{"compound": "tetragonal thallium indium selenide", "system": "geometry: r2SCAN-rVV10", "method": "CAM-B3LYP", "calculated VBM–CBM gap [eV]": 3.48, "observed": "band gap = 1.1 eV"}
{"compound": "AlAuCaMg", "space_group": "Cmc21", "method": "DFT-r2SCAN", "EFG V_zz (Ca) [×10²¹ V/m²]": 2.72, "electric field gradient asymmetry η at the calcium nucleus": 0.72, "absolute value of eQV_zz/h at the calcium nucleus [MHz]": 2.68, "highest nuclear quadrupole resonance frequency of calcium [MHz]": 0.544, "EFG V_zz (Mg) [×10²¹ V/m²]": 1.01, "electric field gradient asymmetry η at the magnesium nucleus": 0.36}